DFT results

MnCoLaBaO₆ (#2)
functional: r2SCAN+U
magnetic moment: 0.0 μB/atom